Simulation summary

| Formula | Symmetry | Theory | Result |
|---|---|---|---|
| W$_{2}$Si$_{3}$C$_{5}$ | I$\bar{4}$m2, No. 119 | PET-OMAD-S (machine-learned potential) | volume of the unit cell (20 atoms) 226.3 Å³ |
| La$_{2}$Pd$_{3}$CuAl$_{4}$ intermetallic | P$\bar{4}$m2, No. 115 | PET-OMAD-S (machine-learned potential) | cell volume V 190.3 Å³; number of formula units Z 1 |
| CaCu$_{4}$Tl intermetallic | F$\bar{4}$3m, No. 216 | r²SCAN | unit cell volume (Z = 4) 377.6 Å³ |
| γ-CuI | F-43m | PBE+U | cell volume V 241.8 Å³; number of formula units Z 4; volume per atom 30.22 Å³ |
| Li$_{3}$Sc$_{2}$Al$_{15}$ intermetallic | R$\bar{3}$m, No. 166 | r²SCAN | volume of the conventional unit cell (hexagonal axes) 994.2 Å³; number of formula units Z 3 |
| Zr2CoNiPb2 | P-4m2 | PBEsol | cell volume V (6 atoms) 116.9 Å³; volume per atom 19.48 Å³ |
| InAlAsSb | Pmm2, No. 25 | RPBE | volume of the unit cell (4 atoms) 123.2 Å³ |
| RuRh$_{3}$Al$_{4}$ intermetallic | P4/mmm, No. 123 | PET-OMAD-S (machine-learned potential) | volume of the conventional unit cell (Z = 1) 104.8 Å³ |
| hypochlorous acid (HClO) | I$\bar{4}$, No. 82 | r2SCAN+D4 | volume of the unit cell (24 atoms) 492.5 Å³ |
| germanium carbide (GeC) | R3m, No. 160 | GAM | cell volume (hexagonal axes) 655.2 Å³; number of formula units Z 27 |
| LaCdPSe | P$\bar{3}$m1, No. 164 | r2SCAN+rVV10 | volume of the conventional unit cell (Z = 2) 221.3 Å³ |
| V$_{8}$W intermetallic | I4/mmm, No. 139 | MACE-MPA-0 (machine-learned potential) | volume of the unit cell (18 atoms) 246.0 Å³ |
| C$_{16}$H$_{10}$ZnN$_{4}$O$_{2}$ | P$\bar{1}$, No. 2 | rVV10 | unit cell volume (Z = 1) 325.6 Å³ |
| RuCuAl$_{2}$ intermetallic | P4/mmm, No. 123 | MACE-MPA-0 (machine-learned potential) | cell volume (4 atoms) 53.66 Å³ |
| Sc$_{3}$Ni$_{2}$Cd intermetallic | P4/mmm, No. 123 | r²SCAN | conventional cell volume 105.7 Å³; number of atoms in the cell 6; volume per atom 17.62 Å³ |
| W4TiC5 | Amm2 | HSE06 | unit cell volume 206.6 Å³; number of atoms in the cell 20 |